We ran rVV10 on MoSe3TeW (P3m1, No. 156) and found that its lowest optical phonon at the zone centre (negative if imaginary) is 21.89 cm⁻¹.
We ran a dielectric-dependent hybrid + SOC on β-Al1.25In0.5Ga0.25O3/β-Al0.75Ga1.25O3 on β-Ga2O3(−201) and found that its electron barrier from the first layer into the second is -0.041 eV, its calculated first layer's gap is 5.586 eV and its calculated second layer's gap is 5.731 eV.
When hP12-B2W is calculated with DFT-r2SCAN, the elastic constant (C11) is 623 GPa, the elastic constant (C12) is 147 GPa, the elastic constant (C13) is 196 GPa, the elastic constant (C33) is 723 GPa and the elastic constant (C44) is 242 GPa.
When KRb2S4Sb (I-42m, No. 121) is calculated with r²SCAN+rVV10 shifted to the HSE06 gap, the onset of direct absorption at 1 per μm is 3.60 eV, the calculated onset above band gap is 0.23 eV, the onset of direct absorption at 10 per μm is 3.83 eV, the direct absorption at 589 nm is 0.00 per μm and the efficiency of an ideal solar cell 0.5 μm thick by direct absorption is 0.9 %.